At the r²SCAN+rVV10 level, NaSc(CN2)2 in P2/m shows a unit cell volume (8 atoms) of 98.88 Å³ and a volume per atom of 12.36 Å³.

According to r²SCAN+rVV10, Cs$_{3}$Sc$_{8}$Hf$_{4}$O$_{8}$N$_{8}$ in R$\bar{3}$m has a unit cell volume (hexagonal axes, 93 atoms) of 1295 Å³.

At the r2SCAN meta-GGA level, RbLiZrS3 in P21/m shows a unit cell volume (Z = 2) of 293.9 Å³.

According to r²SCAN+rVV10, C$_{10}$H$_{14}$Cl$_{2}$N$_{2}$O$_{2}$Pd in P$\bar{1}$ has a unit cell volume (Z = 1) of 311.9 Å³.